DFT results

1. (NH4)3CsSn4F12 in R3, #146: r2SCAN unit cell volume (hexagonal axes, Z = 3) 1351 Å³
2. MgSnN2 in I-42d, #122: HSE06 unit cell volume 221.7 Å³, number of formula units Z 4